At the r2SCAN+rVV10 level, C2H6N6 in P21/c shows an electron density of states mass of 18 m_e, an effective density of conduction states at 300 K of 1.9e+21 per cm³, a distance to the next conduction band of 0.00 eV, a hole mass of 10 m_e, a hole density of states mass of 15 m_e and an effective density of valence states at 300 K of 1.5e+21 per cm³.
According to DFT-LDA, a slab model of the (10-11) surface of Ga8Pd6Mg (around 12 Å in thickness, indices relative to the ordered structure's axes, outermost Ga exchanged for Al) has a density of states within about 0.2 eV of the Fermi level of 0.301 states/eV per atom.
According to r²SCAN, Y2Ba9Si6O24 in #148 has an electrons per atom (filled shells, O 2p) of 5.2 and a band centre from the valence band top (filled shells, O 2p) of -1.88 eV.
At the DD-RSH-CAM level, Ba2CPNBr2 in #8 shows a median energy of the optical transitions of 8.989 eV.
According to r²SCAN, ZrNa2RbKS3Se in #8 (remark: doubtful) has a hole mass (harmonic mean over directions) of 3.908 m_e.
According to r2SCAN+U+rVV10, FeSb2F8 in P-1 has an electrons per atom (filled shells, F 2p) of 5.6 and a band centre from the valence band top (filled shells, F 2p) of -5.31 eV.
At the r²SCAN level, Zn4MnHf5 in #123 shows a volume of 17 Å³/atom.
At the r²SCAN level, Al2EuCeO6 in #44 shows a states at the Fermi level per eV per atom of its element (Ce 5d) of 0.011, a states at the Fermi level per eV per atom of its element (Ce 4f) of 5.38, a states at the Fermi level per eV per atom of its element (Eu 5d) of 0.040, a states at the Fermi level per eV per atom of its element (Eu 4f) of 4.18, a states at the Fermi level per eV per atom of its element (Al 3p) of 0.002 and a states at the Fermi level per eV per atom of its element (O 2p) of 0.053.
At the r²SCAN level, Be2GeSiN4 in #7 shows a magnetic moment of 0.0 μB/atom.
At the r²SCAN level, CuIr2Rh in #12 shows a mean interband ε2 from 800 to 2500 nm of 101.
At the r²SCAN level, Ag2InAu in #123 shows a density of 11.70 g/cm³, a mean distance to the nearest neighbour of 2.904 Å, a lattice constant a of 3.097 Å, a lattice constant c of 7.808 Å and a mean distance from the Ag site to its 13 nearest neighbours of 3.045 Å.
At the GGA-PBEsol level, a neutral Zn vacancy (V_Zn) in Ga5ZnY in #123 (28-atom host supercell) shows a density of states within about 0.4 eV of the Fermi level of 0.350 states/eV per atom.